Computed values

formula, symmetry, functional, ε2^inter(0.5 eV), ε2^inter(0.75 eV), ε2^inter(1 eV), ε2^inter(1.25 eV), ε2^inter(1.5 eV), ε2^inter(2 eV)
Zn2Cu2La3Si4, Immm, DFT-r2SCAN, 32, 27, 22, 20, 19, 20